First-principles data

Formula	Symmetry	Method	Result
Pb3IrO7	Cmcm	r2SCAN	Bader volume averaged over Pb sites 16.6 Å³; Bader volume averaged over Ir sites 11.9 Å³; Bader volume averaged over O sites 12.5 Å³
NaAlMo₂O₈ (sodium aluminum molybdenum oxide)	P3̄m1	r2SCAN	Bader volume averaged over Na sites 8.9 Å³; Bader volume averaged over Al sites 3.2 Å³; Bader volume averaged over Mo sites 10.9 Å³; Bader volume averaged over O sites 16.5 Å³
C₂₂H₂₆Cl₂N₆Pd	P1̄	r2SCAN+rVV10	Bader volume averaged over N sites 11.0 Å³; Bader volume averaged over H sites 6.3 Å³; Bader volume averaged over Pd sites 17.5 Å³; Bader volume averaged over C sites 10.2 Å³; Bader volume averaged over Cl sites 31.8 Å³
TiCrFeGa	F-43m	r2SCAN	Bader volume averaged over Ti sites 10.1 Å³; Bader volume averaged over Cr sites 12.8 Å³; Bader volume averaged over Fe sites 14.9 Å³; Bader volume averaged over Ga sites 14.9 Å³
intermetallic Y₄Mg₃Au₁₀	Cmce	r2SCAN	Bader volume averaged over Y sites 14.8 Å³; Bader volume averaged over Mg sites 6.3 Å³; Bader volume averaged over Au sites 26.5 Å³
intermetallic Ag₂ZnAl	P2/m	r2SCAN	Bader volume averaged over Ag sites 18.3 Å³; Bader volume averaged over Zn sites 14.8 Å³; Bader volume averaged over Al sites 12.6 Å³
intermetallic Fe₂Ni₅Ga	Fmmm	r2SCAN	Bader volume averaged over Fe sites 10.5 Å³; Bader volume averaged over Ni sites 11.4 Å³; Bader volume averaged over Ga sites 11.4 Å³
K3ZnIn3Br8	R-3m	r2SCAN+rVV10	Bader volume averaged over K sites 21.8 Å³; Bader volume averaged over Zn sites 12.0 Å³; Bader volume averaged over In sites 32.5 Å³; Bader volume averaged over Br sites 39.8 Å³
intermetallic La₄Ni₂Ru	I4̄2d	r2SCAN	Bader volume averaged over La sites 24.4 Å³; Bader volume averaged over Ni sites 25.0 Å³; Bader volume averaged over Ru sites 28.8 Å³
C₁₁H₁₂N₄O₈Zn₂	P1̄	r2SCAN+rVV10	Bader volume averaged over Zn sites 10.0 Å³; Bader volume averaged over C sites 7.6 Å³; Bader volume averaged over O sites 15.5 Å³; Bader volume averaged over N sites 12.6 Å³; Bader volume averaged over H sites 4.8 Å³
SrCoSn3	I4mm	r2SCAN	Bader volume averaged over Sr sites 19.7 Å³; Bader volume averaged over Co sites 17.4 Å³; Bader volume averaged over Sn sites 28.0 Å³
AuIn₂PuO₈ (gold indium plutonium oxide)	C2/m	r2SCAN+U	Bader volume averaged over Au sites 17.0 Å³; Bader volume averaged over In sites 12.2 Å³; Bader volume averaged over Pu sites 13.0 Å³; Bader volume averaged over O sites 13.3 Å³
Ti₅Sn₃P (titanium tin phosphide)	P6₃/mcm	r2SCAN	Bader volume averaged over Ti sites 11.8 Å³; Bader volume averaged over Sn sites 27.2 Å³; Bader volume averaged over P sites 19.2 Å³
LaScTeO₆	P3̄1c	r2SCAN	Bader volume averaged over La sites 19.4 Å³; Bader volume averaged over Sc sites 8.4 Å³; Bader volume averaged over Te sites 8.4 Å³; Bader volume averaged over O sites 15.1 Å³
Zn3TeO6	C2/c	r2SCAN	Bader volume averaged over Zn sites 9.7 Å³; Bader volume averaged over Te sites 8.5 Å³; Bader volume averaged over O sites 12.6 Å³
C15 LuCo₂	-	r2SCAN	Bader volume averaged over Lu sites 13.9 Å³; Bader volume averaged over Co sites 15.0 Å³
LaAu6Ga4	P-6m2	r2SCAN	Bader volume averaged over La sites 22.1 Å³; Bader volume averaged over Au sites 21.6 Å³; Bader volume averaged over Ga sites 13.5 Å³
Ca₅Ga₆O₁₄ (calcium gallium oxide)	Cmc2₁	r2SCAN	Bader volume averaged over Ca sites 12.3 Å³; Bader volume averaged over Ga sites 8.9 Å³; Bader volume averaged over O sites 16.0 Å³
intermetallic Sr₂Pt₃InGa₄	P4̄m2	r2SCAN	Bader volume averaged over Sr sites 18.3 Å³; Bader volume averaged over Pt sites 27.3 Å³; Bader volume averaged over In sites 21.7 Å³; Bader volume averaged over Ga sites 16.6 Å³
intermetallic NiRu₂Pt	Pmm2	r2SCAN	Bader volume averaged over Ni sites 10.3 Å³; Bader volume averaged over Ru sites 13.4 Å³; Bader volume averaged over Pt sites 16.1 Å³
Y₄C₂SeS	P6̄m2	r2SCAN	Bader volume averaged over Y sites 14.5 Å³; Bader volume averaged over C sites 21.4 Å³; Bader volume averaged over Se sites 30.0 Å³; Bader volume averaged over S sites 27.5 Å³
intermetallic Pd₂PtAu₂	R3̄m	r2SCAN	Bader volume averaged over Pd sites 14.9 Å³; Bader volume averaged over Pt sites 16.4 Å³; Bader volume averaged over Au sites 17.0 Å³
BaAgVS₄ (barium silver vanadium sulfide)	P2₁/m	r2SCAN+rVV10	Bader volume averaged over Ag sites 19.5 Å³; Bader volume averaged over Ba sites 26.8 Å³; Bader volume averaged over V sites 9.2 Å³; Bader volume averaged over S sites 27.5 Å³
Cu₃GaF₈ (copper gallium fluoride)	P2₁	r2SCAN+U	Bader volume averaged over Cu sites 10.4 Å³; Bader volume averaged over Ga sites 6.5 Å³; Bader volume averaged over F sites 13.3 Å³
Rb2HgIn2I6	P-1	r2SCAN+rVV10	Bader volume averaged over Rb sites 30.5 Å³; Bader volume averaged over Hg sites 30.9 Å³; Bader volume averaged over In sites 23.4 Å³; Bader volume averaged over I sites 52.2 Å³
Ag₂Au₅Ge₂ (silver gold germanide)	P1̄	r2SCAN	Bader volume averaged over Ag sites 17.4 Å³; Bader volume averaged over Au sites 19.5 Å³; Bader volume averaged over Ge sites 15.8 Å³
intermetallic Hf₄ZnAl	C2/m	r2SCAN	Bader volume averaged over Hf sites 18.7 Å³; Bader volume averaged over Zn sites 20.0 Å³; Bader volume averaged over Al sites 21.9 Å³
C₆H₂₀Cl₂N₄O₄S	C2/c	r2SCAN+rVV10	Bader volume averaged over C sites 8.8 Å³; Bader volume averaged over H sites 4.8 Å³; Bader volume averaged over O sites 16.8 Å³; Bader volume averaged over N sites 10.8 Å³; Bader volume averaged over S sites 3.6 Å³; Bader volume averaged over Cl sites 30.0 Å³
ZnIn₂TeS₃	P1	r2SCAN+rVV10	Bader volume averaged over Zn sites 14.3 Å³; Bader volume averaged over In sites 20.1 Å³; Bader volume averaged over Te sites 38.7 Å³; Bader volume averaged over S sites 30.0 Å³
YP₂O₇	Pa3̄	r2SCAN	Bader volume averaged over Y sites 12.6 Å³; Bader volume averaged over P sites 2.8 Å³; Bader volume averaged over O sites 18.7 Å³
SrAgScTe₂Se	Cmcm	r2SCAN+rVV10	Bader volume averaged over Ag sites 20.4 Å³; Bader volume averaged over Sr sites 19.9 Å³; Bader volume averaged over Sc sites 12.0 Å³; Bader volume averaged over Te sites 39.6 Å³; Bader volume averaged over Se sites 30.1 Å³
TaPdCu	P-6m2	r2SCAN	Bader volume averaged over Ta sites 14.3 Å³; Bader volume averaged over Pd sites 16.8 Å³; Bader volume averaged over Cu sites 12.8 Å³